r²SCAN+U predicts that the magnesium nickel oxide Mg$_{5}$Ni$_{3}$O$_{8}$ (R$\bar{3}$m, no. 166) (calculated at 600 K) has a frequency below which heat is carried (50%) of 110 cm-1 and a frequency below which heat is carried (90%) of 347 cm-1. PBE0 gives the Ti–F complex ($\mathrm{Ti_{Al}}$–$\mathrm{F_{O}}$) in α-Al$_{2}$O$_{3}$ (R$\bar{3}$c, no. 167) a transition level above valence band (+2/+1) of 3.85 eV, a transition level above valence band (+1/0) of 5.87 eV and a transition level above valence band (0/-2) of 7.91 eV.